We ran BSE on r2SCAN on rhombohedral S2 Sb2 Te1 (R3m, no. 160) and found that its linear dichroism of the S K edge is 0.14 Mb and its depth of the S K edge's first peak under the conduction band by the Bethe-Salpeter equation is -1.8 eV.